Calculated properties

[DFT (r2SCAN)] Zr2TaRu5B2 (P4/mbm): bulk modulus B = 264 GPa
[hybrid DFT (HSE06)] C13H17ClN2O (P-1): calculated smallest direct band-gap energy Eg,dir = 4.86 eV, calculated E_gap with SO coupling = 4.86 eV
[r²SCAN + spin-orbit coupling] Cu2TiTe3 (C2/m) (remark: The undoped crystal's own electrons and holes change the coefficient by 10 μV/K or more up to 10²⁰ per cm³ at 300 K, up to 10²⁰ at 600 K and up to 10²⁰ at 900 K, and the second set's often at heavier doping and lower temperature too. Those values hang on the overlap, and on giving electrons and holes the same relaxation time. r2SCAN can close a real gap): intrinsic electron or hole concentration at 300 K = 2.9e+19 cm^-3, intrinsic electron or hole concentration at 600 K = 8.5e+19 cm^-3, intrinsic electron or hole concentration at 900 K = 1.7e+20 cm^-3
[DFT (r2SCAN)] YSb5O12 (R-3m): bulk modulus B = 103 GPa
[DFT (r2SCAN)] Y3CuO5 (P2_1/m): crystal density = 5.11 g/cm^3, formation energy with respect to competing phases = 73 meV atom⁻¹, cohesive energy Ec = 6.62 eV/atom
[DFT (r2SCAN)] C14 CaMg2: lightness (L*) = 90, redness (a*) = 4, color parameter b* = 6, CIELAB chroma = 7
[DFT (r2SCAN)] Ca2PdGa6 (P-3m1): shear modulus = 26.4 GPa, E = 70.5 GPa, Poisson's ratio ν = 0.33, crystal density = 5.87 g/cm^3, bulk modulus (K) = 69.8 GPa, universal anisotropy index A^U = 0.36
[r²SCAN+U] sigma-Ni2P2O7 (P2_1/c): average spin moment ms per Ni site including the moments it induces = 2 μB
[r²SCAN+rVV10 with HSE06 band edges] Ta3SBr7 (Cm), Te on Br's site, site 2a at 0.44 0 0.27: (+1/0) level relative to the valence band maximum = 0.04 eV, (+1/0) level's depth below the conduction band minimum = 1.55 eV, (0/-1) level relative to the valence band maximum = 0.93 eV, (0/-1) level's depth below the conduction band minimum = 0.65 eV
[DFT (r2SCAN)] NbO(AsO4) (P4/n): B/G ratio = 1.09, P-wave velocity VP = 5.29 km/s, transverse sound velocity = 3.40 km/s, average sound velocity = 3.73 km/s, θD = 478 K, minimum lattice contribution to the thermal conductivity = 1.2 W/m·K
[r²SCAN+rVV10] C7H6N4 (P21/c): C–H nearest-neighbor distance = 1.08 Å, shortest N–N distance = 1.29 Å, C–N nearest-neighbor distance = 1.32 Å, shortest C–C distance = 1.39 Å
[r²SCAN+rVV10] Ba5Bi2OS (P4/mmm): single-crystal elastic constant C11 = 71.2 GPa, single-crystal elastic constant C12 = 19.7 GPa, single-crystal elastic constant C13 = 20.5 GPa, single-crystal elastic constant C33 = 72.5 GPa, single-crystal elastic constant C44 = 18.6 GPa, single-crystal elastic constant C66 = 23.5 GPa